| Compound | Symmetry | Case | Functional | Result |
|---|---|---|---|---|
| Nb0.75Au0.25 | Im-3m, no. 229 | random mixed crystal | DFT (r2SCAN) | average NN distance d(Nb–Nb) 2.84 Å; mean nearest-neighbour Nb–Au distance 2.87 Å; average NN distance d(Au–Au) 2.90 Å |
| AlGaP (36.9% Al) | F-43m, no. 216 | random mixed crystal | DFT (r2SCAN) | mean nearest-neighbour Al–P distance 2.37 Å; mean nearest-neighbour Ga–P distance 2.36 Å |
| In0.875Co0.125Sb | F-43m, no. 216 | random mixed crystal | r²SCAN+rVV10 | mean nearest-neighbour In–Sb distance 2.82 Å; mean nearest-neighbour Co–Sb distance 2.55 Å |
| (Y0.75Sc0.25)2Si2O7 | C2/m, no. 12 | random mixed crystal | DFT (r2SCAN) | mean nearest-neighbour Y–O distance 2.27 Å; mean nearest-neighbour Sc–O distance 2.15 Å |